Compound  Space group  Method  Net magnetic moment [μB per atom]
orthorhombic Sr(OH)2  Pnma  r²SCAN  0.00
monoclinic Rb2KLuBr6  Pc  r2SCAN+rVV10  0.00
orthorhombic CsSb2ClF6  Imm2  r2SCAN+rVV10  0.00
tetragonal ordered AuBr0.5Cl0.5  I41md  r2SCAN+D4  0.00
tetragonal MgZnGe  P4/nmm  r2SCAN+rVV10  0.00
orthorhombic AsI3  Fdd2  r2SCAN+D4  0.00
K4AlGe  P4/nmm  r²SCAN  0.00
rhombohedral CsK2RhF6  R3m  r²SCAN  0.00